Calculated properties

[r2SCAN+rVV10] UThNa2Se4 (P2/m): volume = 26.2 Å³/atom